Calculated properties

Compound  Symmetry  Functional  Volume of the unit cell (hexagonal axes) [Å³]  Number of formula units Z  Volume per atom [Å³]
Pa3Fe2  R-3  r2SCAN  851.9  9  18.93